{"compound": "MgRh6Pt", "space_group": "C2/m, no. 12", "method": "PET-OMat-S (machine-learned potential)", "unit cell volume [Å³]": 231.4, "number of atoms in the cell": 16}
{"compound": "MgAl2GeO6", "space_group": "R3, no. 146", "method": "SevenNet-l3i5 (machine-learned potential)", "unit cell volume (hexagonal axes, 30 atoms) [Å³]": 280.1, "volume per atom [Å³]": 9.336}
{"compound": "KRbSnI6", "space_group": "Pc, no. 7", "method": "PBEsol+D3(BJ)", "remark": "doubtful: it relaxed to a cell whose proportions differ from the given one's by over 8%", "volume of the conventional unit cell [Å³]": 673.1, "number of atoms in the cell": 18}
{"compound": "Hg3SSe2", "space_group": "Cmc21, no. 36", "method": "Stillinger-Weber (force field)", "unit cell volume [Å³]": 650.2, "number of formula units Z": 4}
{"compound": "Mg4In3", "space_group": "Immm, no. 71", "method": "r²SCAN", "unit-cell volume (Z = 2) [Å³]": 316.1}
{"compound": "BaSrScTaO6", "space_group": "I-4, no. 82", "method": "HSE06", "unit cell volume (20 atoms) [Å³]": 270.2}
{"compound": "elpasolite caesium lithium yttrium chloride", "space_group": "Fm-3m, no. 225", "method": "r²SCAN+rVV10", "unit-cell volume [Å³]": 1120, "number of formula units Z": 4}
{"compound": "ordered Sn0.2Si0.8C", "space_group": "R3m, no. 160", "method": "r²SCAN", "conventional cell volume (hexagonal axes, 30 atoms) [Å³]": 342.6}